Computed values

PbAgSeF (space group P4/nmm, tetragonal), under biaxial strain of +2% in the (001) plane, other dimensions fixed; r²SCAN+rVV10; orientationally averaged effective hole mass (harmonic average): 0.684 m₀
ZnMgSe2 (space group I-42d, tetragonal); r²SCAN+rVV10 and r²SCAN; elastic constant C11: 76.8 GPa; elastic constant C12: 49.6 GPa; elastic constant C13: 50.4 GPa; elastic constant C33: 74.2 GPa; elastic constant C44: 32.0 GPa; elastic constant C66: 29.9 GPa
Mn2Nb Laves phase, (10-10)-oriented surface; r2SCAN (remark: on (10−10), O next to Nb, H to Mn and Nb); energy barrier for H2O dissociation from the molecularly adsorbed state (r²SCAN): 0.29 eV; energy of the H2O dissociation transition state with the r2SCAN functional: -0.519 eV
Hf5S8Se2 (space group C2/m); HSE06+D3(BJ) (remark: doubtful: it includes the strain energy of another functional's geometry); formation energy from the elements: -1.80 eV/atom
GaZnY (space group P6_3mc, hexagonal), at 8 GPa; HSE06; theoretical Eg: 0.00 eV
TiNp3Na4S8 (space group R-3m, rhombohedral); r2SCAN; occupation n_6d per Np atom: 2.0; occupation n_5f per Np atom: 4.2; occupied Np 5f band center relative to the Fermi level: -0.77 eV; occupation n_3d per Ti atom: 2.6; occupied Ti 3d band center relative to the Fermi level: -2.41 eV; occupation n_3p per S atom: 4.8
R-3c AlF3(10-14) on Fd-3m Si(110); r²SCAN+rVV10; interfacial work of separation: 0.792 J/m2; shortest distance across the interface: 1.76 Å; dipole potential step across the interface: 1.26 eV
RhMn4La2B4 (space group Fmmm, orthorhombic); LDA; DOS within ~0.4 eV of EF: 0.764 states/eV per atom; spin polarisation near the Fermi level: -14.35 %; largest single-site spin moment (m_max): 1.726 Bohr magnetons
SnGe2Si3N8 (space group R3m, rhombohedral); PBEsol; theoretical widest gap in the density of states around EF: 2.406 eV; theoretical energy separation between the highest filled and lowest empty states: 2.406 eV
CrAt2 (space group C2/m, monoclinic); r²SCAN+rVV10 shifted to the HSE06 gap; n (λ = 589 nm, E at 52° to c): 2.78; n (E ∥ b, λ = 589 nm): 2.82; index of refraction at 589 nm along a principal axis tilted 27° from a: 3.80
CaZn2Ag2 (space group I4/mmm); WC; DOS within ~0.2 eV of EF: 0.438 states/eV per atom
Ga5Sm3O12 (space group Ia-3d, cubic); r2SCAN; K0: 174 GPa; vs lab value: bulk modulus = 169.27 GPa (garnet, cubic, 293 K, adiabatic, from single-crystal elastic constants, ultrasonic pulse)